Calculated properties

Ac3Ni4Si4 in I4/mmm by r2SCAN+rVV10 → unit cell volume (22 atoms) 457.6 Å³
LaRh2B2C in I4/mmm by GGA-PBEsol → conventional cell volume 152.2 Å³, number of formula units Z 2, volume per atom 12.69 Å³